Calculated properties

r²SCAN run on BaPtIn6 (P4/mmm) finished: electrons per atom (filled shells, In 5p) = 2.2, band centre from the Fermi level (filled shells, In 5p) = -3.13 eV
r²SCAN run on LaAu2Ge2 (P4/nmm) finished: electrons per atom (filled shells, Ge 4s) = 1.5, band centre from the Fermi level (filled shells, Ge 4s) = -8.74 eV, electrons per atom (filled shells, Ge 4p) = 2.9, band centre from the Fermi level (filled shells, Ge 4p) = -3.52 eV
r²SCAN run on La3CrIn3Ge2 (P-62m) finished: electrons per atom (filled shells, In 5s) = 1.1, band centre from the Fermi level (filled shells, In 5s) = -5.68 eV, electrons per atom (filled shells, In 5p) = 2.0, band centre from the Fermi level (filled shells, In 5p) = -2.59 eV, electrons per atom (filled shells, Ge 4s) = 1.3, band centre from the Fermi level (filled shells, Ge 4s) = -8.36 eV
r2SCAN+rVV10 run on K4Na2BiSb (P-6m2) finished: electrons per atom (filled shells, K 3p) = 6.0, band centre from the valence band top (filled shells, K 3p) = -14.83 eV, electrons per atom (filled shells, Bi 6s) = 1.8, band centre from the valence band top (filled shells, Bi 6s) = -9.19 eV, electrons per atom (filled shells, Bi 6p) = 4.7, band centre from the valence band top (filled shells, Bi 6p) = -0.58 eV